LiCa2NS (P4/mmm, #123) / r²SCAN / volume of the conventional unit cell: 88.32 Å³ / number of formula units Z: 1
Sn4Se3S (Cm, #8) / PET-OMat-S (machine-learned potential) / unit cell volume: 558.2 Å³ / number of formula units Z: 2
CaPdCu2 (R3m, #160) / SOGGA / volume of the conventional unit cell (hexagonal axes): 217.4 Å³ / number of formula units Z: 3
vacancy-ordered double perovskite Cs2TeCl6 (Fm-3m, #225) / MACE-MPA-0 (machine-learned potential) / conventional cell volume (Z = 4): 1297 Å³
K2In2AsP (P-1, #2) / r2SCAN+D3(BJ) / volume of the unit cell (12 atoms): 353.2 Å³
Cu4InGe (P-6m2) / PET-MAD-S 1.6 (machine-learned potential) / cell volume V: 84.39 Å³ / number of atoms in the cell: 6
PtO2F (C2221, #20) / HSE03+SOC (remark: doubtful: it relaxed to a cell whose proportions differ from the given one's by over 8%) / unit cell volume (Z = 4): 280.8 Å³ / volume per atom: 17.55 Å³
GaAlAsSb (Pmm2, #25) / PET-OMAD-S (machine-learned potential) / cell volume V (4 atoms): 103.0 Å³
ZrSc2Pt3Pd3In3 (Imm2, #44) / HISS / unit-cell volume: 420.5 Å³ / number of atoms in the cell: 24
SnSi5 (P3m1, #156) / GFN1-xTB (tight binding) / unit-cell volume: 140.5 Å³ / number of atoms in the cell: 6 / volume per atom: 23.41 Å³
Sr4GeO6 (R-3c, #167) / HSE06 / unit cell volume (hexagonal axes): 956.3 Å³ / number of formula units Z: 6
HfIrCoIn (F-43m, #216) / GGA-PBEsol / unit cell volume: 253.9 Å³ / number of formula units Z: 4